First-principles data

Compound	Symmetry	Method	Remark	net magnetisation per formula unit [μ_B]
Na₂LiCuSe₂	Ibam	PBE	-	0.00
AgRuF₄	P2₁/c	LAK	the magnetic order is undecided	1.00
Sr5La7Cu12O36	P-42m	r2SCAN	-	0.00
InHfS₃Cl	Pmma	r2SCAN+rVV10	-	0.00
NiVF₄	Cmmm	r2SCAN+U	-	1.00
SrC₂-II	-	r2SCAN	-	0.00
Ge₄TeO₁₁	P-1	r2SCAN	-	0.00
Co₂PtNi₈	C2/m	PBEsol	-	8.66
LaCo₂F₇	Pnma	r2SCAN+U	-	0.00
Mg2TiPN4	Fmm2	MS-B86bl	-	0.00
gamma′-Ni₃Al	-	HSE06	-	1.23
KSc₃O₅	Cmcm	r2SCAN+rVV10	-	0.00
Sc₃CoCu₂	P4/mmm	HSE06	other calculations of this phase find no net moment	0.51
Ti₃RuCoCu	I4/mmm	TASK	-	0.26
BaB2O4	R3c	HSE06	-	0.00
YRhGe	Pnma	r2SCAN	-	0.00
K2HgSe	Fm-3m	r2SCANh	-	0.00
TiPoO₄	Pnna	r2SCANh	-	0.00
Rb2MnCl4	I4/mmm	r2SCAN	-	0.00
Mn₃ISn₂N	R3m	PBEsol	another spin order may be lower	5.04
MoCoGa	F-43m	r2SCAN+rVV10	-	0.00
Fe₄Ni₅PtCu₂	I4/mmm	r2SCAN	another spin order may be lower	14.65
La₄Ni₂O₉	P2/c	r2SCAN+U	the magnetic order is undecided	2.00
Ni₆AlAs	P4/mmm	r2SCAN	-	0.00
TaIrCo₆	P4/mmm	TM	another spin order may be lower	6.47
HfZrN₂	R-3m	r2SCAN	-	0.00
Fe₆Ga₂N	Fm-3m	WC	other calculations of this phase find no net moment	9.69
Bi₂MnGaO₆	C2/c	r2SCAN+U+rVV10	the magnetic order is undecided	4.0
YbCd₂	P6/mmm	r2SCAN	-	0.00
CaAg₂(CO₃)₂	P-1	optB86b-vdW	-	0.00
GdLuGaAlO₆	I4₁/a	HSE06	the magnetic order is undecided	0.00
RbMn₂SbS	I4mm	r2SCAN	-	0.00